Calculations on Ca2ScSbN4 [P2/c] with r2SCAN+rVV10 yield a magnetic moment per formula unit of 0.00 μB.